Computed values

Formula & Symmetry & System & Theory & Remark & Result \\
\hline
tetragonal KN₃ & I4/mcm, tetragonal & -2% uniaxial strain along [100] & G0W0+BSE & - & binding energy of the lowest direct exciton 2.979 eV; refractive index at 589 nm with excitons 1.605 \\
LaPtSbO₆ & P312, trigonal & - & HSE06+BSE & doubtful & binding energy of the lowest direct exciton 1.831 eV \\